Simulation summary

Q: What does r2SCAN+U fit to orders give for V₃O₄ (I4₁md, #109) (transition: Néel)?
A: The mean-field T_N from exchange constants fitted to magnetic orderings is 596 K and the θCW (fit to energies of magnetic configurations) is -164 K.